Computed values

Formula; Symmetry; Functional; Result
In3AlSb2As2; R3m; DFT-PBEsol; "cell volume V (hexagonal axes) 716.8 Å³; number of formula units Z 3"
B1 rubidium iodide; -; DFT (LDA); cell volume V (Z = 4) 358.8 Å³
Zr₂TiMoSi₈; P2; DFT-PBE; cell volume V (12 atoms) 182.4 Å³
CaPdP; Pmc2₁; DFT-HSE06; cell volume V (12 atoms) 237.7 Å³